Simulation summary

r2SCAN run on TaNiB [Cmcm], at 4 GPa finished: longest B–neighbour distance in the first coordination sphere = 1.783 Å, volumetric strain = -1.415 %